Calculated properties

Cs2Sn2S5 [#5] was studied in r2SCAN+rVV10, where its unit cell volume equals 553.3 Å³ and its number of atoms in the cell equals 18. BeZn2Ge3As6 [#5] was studied in optPBE-vdW, where its unit cell volume equals 545.7 Å³ and its number of atoms in the cell equals 24. Within r2SCAN, Pr2Sm2O4Se3 [#38] is found to have a unit cell volume of 438.2 Å³ and a number of formula units Z of 2. Within PET-OMat-S (machine-learned potential), Bi2Se2S [#62] is found to have a cell volume V of 592.0 Å³ and a number of atoms in the cell of 20. Within r2SCAN+rVV10, Ag3Pb2PaSe6 [#12] is found to have a cell volume V of 595.2 Å³ and a number of atoms in the cell of 24. Within PBEsol, Pd3Cd [#221] is found to have a unit cell volume of 61.97 Å³ and a number of atoms in the cell of 4. Within HSE06, Sr2GeO4 [#70] is found to have a cell volume of 899.7 Å³ and a number of atoms in the cell of 56. Ca3ThTl2Pb6 [#164] was studied in r2SCAN+rVV10, where its unit cell volume (12 atoms) equals 369.4 Å³. Tl3PbNbO5 [#8] was studied in HSE06, where its volume of the conventional unit cell (Z = 2) equals 363.0 Å³ and its volume per atom equals 18.15 Å³. MnFe3Co2Rh2 [Pn-3m] was studied in r2SCAN, where its cell volume equals 203.0 Å³ and its number of atoms in the cell equals 16. Ca2MgPt3 [#166] was studied in r2SCAN, where its cell volume (hexagonal axes, Z = 3) equals 344.0 Å³. ZrSc5C3 [Cm] was studied in PET-OMat-S (machine-learned potential), where its unit cell volume (Z = 2) equals 318.0 Å³. PdAsO4 [#109] was studied in SevenNet-0 (machine-learned potential), where its cell volume V (Z = 4) equals 258.2 Å³ and its volume per atom equals 10.76 Å³. Within r2SCAN, K2WTcO6 [#187] is found to have a conventional cell volume (Z = 2) of 272.2 Å³ and a volume per atom of 13.61 Å³. InCdVBr6 [#149] was studied in HSE06, where its volume of the unit cell equals 265.0 Å³ and its number of formula units Z equals 1. Within PBEsol, Th2CoN3 [#71] is found to have a volume of the unit cell (Z = 2) of 164.4 Å³. Within rev-vdW-DF2, Nb2C [#164] is found to have a volume of the conventional unit cell of 42.06 Å³ and a number of formula units Z of 1. Ni2Si3 [#194] was studied in HSE06, where its unit cell volume equals 127.6 Å³, its number of formula units Z equals 2 and its volume per atom equals 12.76 Å³. In2GaSe3 [Cm] was studied in PBE+D3(BJ), where its volume of the unit cell equals 663.2 Å³ and its number of atoms in the cell equals 24. Within r2SCAN, Ba2Cu5P7 [#115] is found to have a cell volume V of 265.6 Å³ and a number of formula units Z of 1. ZnF2 [#227] was studied in PBE, where its volume of the conventional unit cell (24 atoms) equals 695.3 Å³. Within r2SCAN, Sc3Pt4In [R-3m] is found to have a cell volume V (hexagonal axes, Z = 3) of 424.3 Å³. Within HSE06, LiZn2AlO4 [#31] is found to have a unit cell volume (Z = 2) of 176.0 Å³. K3Mg2ZnAs3O12 [#5] was studied in r2SCAN, where its unit cell volume (42 atoms) equals 731.9 Å³. Within r2SCAN+rVV10, AlHSe [#187] is found to have a volume of the unit cell (Z = 1) of 53.40 Å³. Ga2Se [#164] was studied in r2SCAN+rVV10, where its unit-cell volume equals 61.11 Å³ and its number of atoms in the cell equals 3. Ca2PdPt [#123] was studied in r2SCAN, where its unit cell volume equals 84.28 Å³ and its number of atoms in the cell equals 4. Within MACE-MPA-0 (machine-learned potential), PtAuGa [#194] is found to have a unit-cell volume (Z = 2) of 97.49 Å³. Within r2SCAN, SrBi2Sc2O7 [#155] is found to have a cell volume V (hexagonal axes, 36 atoms) of 674.5 Å³. SnGe2N4 [#160] was studied in PBEsol, where its conventional cell volume (hexagonal axes) equals 464.9 Å³, its number of formula units Z equals 6 and its volume per atom equals 11.07 Å³. Within LDA, MnBi2Se2Te2 [#166] is found to have a conventional cell volume (hexagonal axes, 21 atoms) of 571.9 Å³. layered LiVO2 [#166] was studied in BLYP, where its cell volume (hexagonal axes) equals 109.8 Å³ and its number of atoms in the cell equals 12.